DFT results

crystal	space group	functional	result
TlAcS2	R-3m, no. 166	r²SCAN+rVV10	cell volume V (hexagonal axes, 12 atoms) 369.7 Å³; volume per atom 30.81 Å³
Cs2Cu2GeO4	Fddd	r²SCAN+U	unit cell volume 3385 Å³; number of atoms in the cell 144; volume per atom 23.51 Å³
orthorhombic DyFeO3	-	DFT-LDA	cell volume V 195.4 Å³; number of atoms in the cell 20; volume per atom 9.770 Å³
LiInO2	I-42d	DFT (PBEsol)	volume of the conventional unit cell (Z = 4) 205.3 Å³